PdS2 monolayer in contact with CoSi2(110) was studied in r2SCAN+rVV10 (remark: the sheet didn't stay whole), where its work of adhesion W_adh for rigid separation equals 1.41 J/m², its equilibrium interlayer distance deq equals 2.18 Å, its work function Φ of the contact equals 5.01 eV and its change in vacuum level upon adsorption of the 2D material equals 0.241 eV. Within r2SCAN+rVV10, InSe monolayer in contact with Pb(111) is found to have a work of adhesion W_adh for rigid separation of 0.352 J/m², an equilibrium interlayer distance deq of 3.32 Å, a work function Φ of the contact of 3.79 eV and a change in vacuum level upon adsorption of the 2D material of 0.388 eV. arsenene monolayer in contact with Pt(100) was studied in r2SCAN+rVV10, where its work of adhesion W_adh for rigid separation equals 2.265 J/m², its equilibrium interlayer distance deq equals 2.127 Å, its work function Φ of the contact equals 5.816 eV and its change in vacuum level upon adsorption of the 2D material equals -1.122 eV. Within r2SCAN+rVV10, monolayer phosphorene on Ta(111) (remark: the sheet didn't stay whole) is found to have a work of adhesion W_adh for rigid separation of 6.024 J/m², an equilibrium interlayer distance deq of 1.423 Å, a work function Φ of the contact of 3.917 eV and a change in vacuum level upon adsorption of the 2D material of 0.982 eV. Within r2SCAN+rVV10, SnS2 monolayer in contact with ZrTe2 is found to have a work of adhesion W_adh for rigid separation of 0.220 J/m², an equilibrium interlayer distance deq of 3.518 Å, a work function Φ of the contact of 5.032 eV and a change in vacuum level upon adsorption of the 2D material of 0.190 eV. Sb2Te3 monolayer in contact with PdTe2 was studied in r2SCAN+rVV10, where its work of adhesion W_adh for rigid separation equals 0.309 J/m², its equilibrium interlayer distance deq equals 3.25 Å, its work function Φ of the contact equals 4.80 eV and its change in vacuum level upon adsorption of the 2D material equals -0.250 eV. monolayer BiOBr on TiS2 was studied in r2SCAN+rVV10, where its work of adhesion W_adh for rigid separation equals 0.220 J/m², its equilibrium interlayer distance deq equals 3.32 Å, its work function Φ of the contact equals 5.97 eV and its change in vacuum level upon adsorption of the 2D material equals -0.116 eV. WSSe monolayer (S side down) in contact with ZrC(100) was studied in r2SCAN+rVV10, where its work of adhesion W_adh for rigid separation equals 0.557 J/m², its equilibrium interlayer distance deq equals 3.043 Å, its work function Φ of the contact equals 4.019 eV and its change in vacuum level upon adsorption of the 2D material equals -0.487 eV. Within r2SCAN+rVV10, SnS2 monolayer in contact with Mg(0001) (remark: the sheet didn't stay whole) is found to have a work of adhesion W_adh for rigid separation of 9.090 J/m², an equilibrium interlayer distance deq of 0.535 Å, a work function Φ of the contact of 3.866 eV and a change in vacuum level upon adsorption of the 2D material of 0.587 eV. Within r2SCAN+rVV10, MoSi2N4 monolayer in contact with CuZn(110) is found to have a work of adhesion W_adh for rigid separation of 0.348 J/m², an equilibrium interlayer distance deq of 3.43 Å, a work function Φ of the contact of 4.86 eV and a change in vacuum level upon adsorption of the 2D material of -0.503 eV. Within r2SCAN+rVV10, monolayer HfS2 on PdTe2 is found to have a work of adhesion W_adh for rigid separation of 0.258 J/m², an equilibrium interlayer distance deq of 3.38 Å, a work function Φ of the contact of 4.79 eV and a change in vacuum level upon adsorption of the 2D material of 0.380 eV. monolayer h-BN on NiSi2(110) was studied in r2SCAN+rVV10, where its work of adhesion W_adh for rigid separation equals 0.311 J/m², its equilibrium interlayer distance deq equals 3.53 Å, its work function Φ of the contact equals 4.885 eV and its change in vacuum level upon adsorption of the 2D material equals -0.545 eV. WSe2 monolayer in contact with Sc(0001) was studied in r2SCAN+rVV10 (remark: the sheet didn't stay whole), where its work of adhesion W_adh for rigid separation equals 2.00 J/m², its equilibrium interlayer distance deq equals 2.00 Å, its work function Φ of the contact equals 3.69 eV and its change in vacuum level upon adsorption of the 2D material equals 0.316 eV. Within r2SCAN+rVV10, monolayer ZrS3 on TiC(100) is found to have a work of adhesion W_adh for rigid separation of 0.460 J/m², an equilibrium interlayer distance deq of 3.111 Å, a work function Φ of the contact of 4.633 eV and a change in vacuum level upon adsorption of the 2D material of 0.106 eV. Within r2SCAN+rVV10, MoSSe monolayer (Se side down) in contact with ZrN(100) is found to have a work of adhesion W_adh for rigid separation of 1.03 J/m², an equilibrium interlayer distance deq of 3.00 Å, a work function Φ of the contact of 2.16 eV and a change in vacuum level upon adsorption of the 2D material of 2.53 eV. monolayer BiOCl on ZrN(100) was studied in r2SCAN+rVV10, where its work of adhesion W_adh for rigid separation equals 0.948 J/m², its equilibrium interlayer distance deq equals 2.77 Å, its work function Φ of the contact equals 2.16 eV and its change in vacuum level upon adsorption of the 2D material equals 1.77 eV.